Calculated properties

mTASK gives trigonal SrPb$_{2}$Te$_{3}$ in P$\bar{3}$m1 a directionally averaged hole effective mass (harmonic mean) of 0.283 mₑ.